DFT results

Calculations on tetragonal Ag₅(PO₄)Te [P4/nmm] with r2SCAN meta-GGA yield a frequency of the most intense IR-active phonon of 969 cm^-1, an integrated molar absorption coefficient of the strongest IR band of 2122 km/mol, an IR intensity summed over all modes of 5285 km/mol and a highest longitudinal-optic (LO) polar mode frequency of 1017 cm^-1. Calculations on rhombohedral MgScAlO₄ [R3m] with r2SCAN meta-GGA yield a frequency of the most intense IR-active phonon of 329 cm^-1, an integrated molar absorption coefficient of the strongest IR band of 2030 km/mol, an IR intensity summed over all modes of 5623 km/mol and a highest longitudinal-optic (LO) polar mode frequency of 811 cm^-1. Calculations on rhombohedral CoSnO₃ [R3c] with r2SCAN+U and PBEsol+U yield a frequency of the most intense IR-active phonon of 402 cm^-1, an integrated molar absorption coefficient of the strongest IR band of 1244 km/mol, an IR intensity summed over all modes of 3350 km/mol and a highest longitudinal-optic (LO) polar mode frequency of 682 cm^-1. Calculations on triclinic Ga₇AlO₁₂ [P1̄] with r2SCAN meta-GGA yield a frequency of the most intense IR-active phonon of 575 cm^-1, an integrated molar absorption coefficient of the strongest IR band of 2627 km/mol, an IR intensity summed over all modes of 13200 km/mol and a highest longitudinal-optic (LO) polar mode frequency of 805 cm^-1. Calculations on Mg2SnGeP4 [I-4] with r2SCAN meta-GGA yield a frequency of the most intense IR-active phonon of 349 cm^-1, an integrated molar absorption coefficient of the strongest IR band of 1023 km/mol, an IR intensity summed over all modes of 3098 km/mol and a highest longitudinal-optic (LO) polar mode frequency of 404 cm^-1. With r2SCAN+U+rVV10 and HSE06, we obtain for triclinic RbCrCl₃ [P1̄] a frequency of the most intense IR-active phonon of 311 cm^-1, an integrated molar absorption coefficient of the strongest IR band of 122 km/mol, an IR intensity summed over all modes of 532 km/mol and a highest longitudinal-optic (LO) polar mode frequency of 341 cm^-1. With r2SCAN meta-GGA, we obtain for orthorhombic Zn₂(TeO₃)F₂ [Pnma] a frequency of the most intense IR-active phonon of 678 cm^-1, an integrated molar absorption coefficient of the strongest IR band of 662 km/mol, an IR intensity summed over all modes of 3522 km/mol and a highest longitudinal-optic (LO) polar mode frequency of 781 cm^-1. Calculations on cubic ZrVF₆ [Fm3̄m] with r2SCAN+U and HSE06 yield a frequency of the most intense IR-active phonon of 518 cm^-1, an integrated molar absorption coefficient of the strongest IR band of 2607 km/mol, an IR intensity summed over all modes of 3035 km/mol and a highest longitudinal-optic (LO) polar mode frequency of 652 cm^-1. Calculations on monoclinic BaSe₂F₁₀ [C2/c] with r2SCAN+rVV10 and r2SCAN yield a frequency of the most intense IR-active phonon of 334 cm^-1, an integrated molar absorption coefficient of the strongest IR band of 898 km/mol, an IR intensity summed over all modes of 4237 km/mol and a highest longitudinal-optic (LO) polar mode frequency of 662 cm^-1. Calculations on Ag2Hf(PO4)2 [P-3] with r2SCAN meta-GGA yield a frequency of the most intense IR-active phonon of 956 cm^-1, an integrated molar absorption coefficient of the strongest IR band of 5170 km/mol, an IR intensity summed over all modes of 10817 km/mol and a highest longitudinal-optic (LO) polar mode frequency of 1219 cm^-1. With r2SCAN+rVV10 and HSE06, we obtain for monoclinic BaGdCl₅ [C2/c] a frequency of the most intense IR-active phonon of 123 cm^-1, an integrated molar absorption coefficient of the strongest IR band of 226 km/mol, an IR intensity summed over all modes of 1249 km/mol and a highest longitudinal-optic (LO) polar mode frequency of 288 cm^-1. Calculations on tetragonal SrAg₂P₄O₁₂ [P4/nbm] with r2SCAN meta-GGA yield a frequency of the most intense IR-active phonon of 965 cm^-1, an integrated molar absorption coefficient of the strongest IR band of 4452 km/mol, an IR intensity summed over all modes of 12598 km/mol and a highest longitudinal-optic (LO) polar mode frequency of 1331 cm^-1. Calculations on tetragonal Tl₂HgSnSe₄ [I4̄2m] with r2SCAN+rVV10 and r2SCAN yield a frequency of the most intense IR-active phonon of 140 cm^-1, an integrated molar absorption coefficient of the strongest IR band of 421 km/mol, an IR intensity summed over all modes of 1495 km/mol and a highest longitudinal-optic (LO) polar mode frequency of 248 cm^-1. With r2SCAN meta-GGA, we obtain for orthorhombic TmCuS₂ [Pnma] a frequency of the most intense IR-active phonon of 194 cm^-1, an integrated molar absorption coefficient of the strongest IR band of 492 km/mol, an IR intensity summed over all modes of 1399 km/mol and a highest longitudinal-optic (LO) polar mode frequency of 373 cm^-1. With r2SCAN meta-GGA, we obtain for tetragonal CsAs₄F₁₃ [I4̄] a frequency of the most intense IR-active phonon of 546 cm^-1, an integrated molar absorption coefficient of the strongest IR band of 1153 km/mol, an IR intensity summed over all modes of 4224 km/mol and a highest longitudinal-optic (LO) polar mode frequency of 688 cm^-1. With r2SCAN meta-GGA, we obtain for triclinic ZnGa₂TeS₃ [P1] a frequency of the most intense IR-active phonon of 309 cm^-1, an integrated molar absorption coefficient of the strongest IR band of 447 km/mol, an IR intensity summed over all modes of 2139 km/mol and a highest longitudinal-optic (LO) polar mode frequency of 376 cm^-1. Calculations on chalcopyrite GaAlP₂ with r2SCAN meta-GGA yield a frequency of the most intense IR-active phonon of 434 cm^-1, an integrated molar absorption coefficient of the strongest IR band of 747 km/mol, an IR intensity summed over all modes of 1654 km/mol and a highest longitudinal-optic (LO) polar mode frequency of 476 cm^-1. With r2SCAN+rVV10 and r2SCAN, we obtain for trigonal SrCa₂Se₃ [P3̄m1] a frequency of the most intense IR-active phonon of 176 cm^-1, an integrated molar absorption coefficient of the strongest IR band of 974 km/mol, an IR intensity summed over all modes of 1583 km/mol and a highest longitudinal-optic (LO) polar mode frequency of 259 cm^-1. Calculations on monoclinic CdZn₂Se₃ [Cc] with r2SCAN+rVV10 and r2SCAN yield a frequency of the most intense IR-active phonon of 201 cm^-1, an integrated molar absorption coefficient of the strongest IR band of 197 km/mol, an IR intensity summed over all modes of 1010 km/mol and a highest longitudinal-optic (LO) polar mode frequency of 243 cm^-1. Calculations on monoclinic Sr₃Al₂P₄ [C2/c] with r2SCAN meta-GGA yield a frequency of the most intense IR-active phonon of 385 cm^-1, an integrated molar absorption coefficient of the strongest IR band of 965 km/mol, an IR intensity summed over all modes of 5086 km/mol and a highest longitudinal-optic (LO) polar mode frequency of 429 cm^-1. With r2SCAN+U and HSE06, we obtain for rhombohedral FeScF₆ [R3̄] a frequency of the most intense IR-active phonon of 478 cm^-1, an integrated molar absorption coefficient of the strongest IR band of 1687 km/mol, an IR intensity summed over all modes of 3920 km/mol and a highest longitudinal-optic (LO) polar mode frequency of 678 cm^-1. Calculations on orthorhombic SnGeS₂ [Pmc2₁] with r2SCAN+rVV10 and r2SCAN yield a frequency of the most intense IR-active phonon of 187 cm^-1, an integrated molar absorption coefficient of the strongest IR band of 916 km/mol, an IR intensity summed over all modes of 2608 km/mol and a highest longitudinal-optic (LO) polar mode frequency of 323 cm^-1. With r2SCAN meta-GGA, we obtain for KZn2(HPO4)(PO4) [P-1] a frequency of the most intense IR-active phonon of 3050 cm^-1, an integrated molar absorption coefficient of the strongest IR band of 2995 km/mol, an IR intensity summed over all modes of 10191 km/mol and a highest longitudinal-optic (LO) polar mode frequency of 3102 cm^-1. With r2SCAN meta-GGA, we obtain for monoclinic AlNbO4 [C2/m] a frequency of the most intense IR-active phonon of 500 cm^-1, an integrated molar absorption coefficient of the strongest IR band of 1704 km/mol, an IR intensity summed over all modes of 7347 km/mol and a highest longitudinal-optic (LO) polar mode frequency of 1041 cm^-1.